First-principles data

According to r2SCAN+rVV10, Pb17Nb10.2Hf7.6Bi3O62.2 glass (remark: a learned potential made the glass) has an electronic contribution to the dielectric constant of 4.90 and a static permittivity ε<sub>s</sub> of 26.4.